Crystal; Space group; Method; Remark; Result
tetragonal Bi2SiO4(SO4); I-4, #82; r²SCAN+rVV10; -; total magnetic moment 0.00 μB/formula unit
cubic Ti3Cd3O; Fd-3m, #227; DFT-r2SCAN; the magnetic order is undecided; net moment per formula unit 0.00 μB